DFT results

Calculations on SrYPt2As2 in P63/mmc with r2SCAN yield a phonon energy at which the cumulative resistivity at 77 K reaches 50% of its total of 9.5 meV.

With r2SCAN, we obtain for HoRu3B2 in P6/mmm a phonon energy at which the cumulative resistivity at 77 K reaches 50% of its total of 8.0 meV.

Calculations on L12 MgPt3 with PBEsol + spin-orbit coupling yield a phonon energy at which the cumulative resistivity at 77 K reaches 50% of its total of 13 meV.

With r2SCAN, we obtain for BaMg2InGa in I4mm a phonon energy at which the cumulative resistivity at 77 K reaches 50% of its total of 10 meV.

Calculations on Heusler Ni2ZrIn in Fm-3m with r2SCAN yield a phonon energy at which the cumulative resistivity at 77 K reaches 50% of its total of 9.9 meV.

Calculations on WAlB (tungsten aluminum boride) in Cmcm with PBEsol + spin-orbit coupling yield a phonon energy at which the cumulative resistivity at 77 K reaches 50% of its total of 16 meV.

Calculations on Ti4GeSi7 in I212121 with r2SCAN yield a phonon energy at which the cumulative resistivity at 77 K reaches 50% of its total of 25 meV.

Calculations on Er3Ni6Ga2 in Im-3m with r2SCAN yield a phonon energy at which the cumulative resistivity at 77 K reaches 50% of its total of 13 meV.

With r2SCAN, we obtain for SrHg3 in P63/mmc a phonon energy at which the cumulative resistivity at 77 K reaches 50% of its total of 4.0 meV.

Calculations on NdPdGe2 in Cmcm with r2SCAN yield a phonon energy at which the cumulative resistivity at 77 K reaches 50% of its total of 9.8 meV.